First-principles data

With r2SCAN, we obtain for wurtsalt ZnZrN2 (P3m1) (at 600 K) a κL ∥ a (within one 100 nm grain) of 3.6 W m⁻¹ K⁻¹, a lattice thermal conductivity κL of an individual 100 nm crystallite along the b axis of 3.6 W m⁻¹ K⁻¹ and a lattice thermal conductivity κL of an individual 100 nm crystallite along the c axis of 2.4 W m⁻¹ K⁻¹.
Calculations on Ag2BaGe3 (P6/mmm, hexagonal) with HSE06 yield a volume per atom of 22.3 A^3/atom.
With r2SCAN+rVV10, we obtain for non-crystalline B36Si64 (2.424 g/cm3) (remark: a learned potential made the glass; this method failed its lab check; its conductivities tend to be low) a κAF(300 K) of 0.743 W m⁻¹ K⁻¹ and a coefficient of thermal diffusivity at room temperature of 0.376 mm²/s.
With r2SCAN+rVV10, we obtain for orthorhombic calcium zirconate (100) on orthorhombic calcium titanate (001) a W_sep of 2.73 J m⁻², a shortest interatomic distance across the interface of 1.94 Å and an interfacial dipole energy of 0.0915 eV.
With r2SCAN, we obtain for fluorite-type Sn2Pt (Fm-3m, cubic) an rms atomic displacement of platinum per Cartesian direction at 0 K of 0.034 Å and an rms atomic displacement of tin per Cartesian direction at 0 K of 0.037 Å.
With r2SCAN+U+rVV10, we obtain for TiCs3Cl6 (C2/c, monoclinic) an average QTAIM charge of Cs of 0.87 e, an average QTAIM charge of Ti of 1.94 e and an average QTAIM charge of Cl of -0.76 e.
With HSE06 with spin–orbit coupling, we obtain for La4N2Te2Se (C2/m, monoclinic) an undoped electrical conductivity over relaxation time at 600 K of 6.3e-05 ×10¹⁸ per Ω m s and an undoped electrical conductivity over relaxation time at 900 K of 0.0054 ×10¹⁸ per Ω m s.
Calculations on Ag2AuSiTe4 (I-42m) with r2SCAN+rVV10 yield an ε1 at 633 nm of 8.0 and an absorptive part ε2 of the complex permittivity for 633 nm light of 6.0.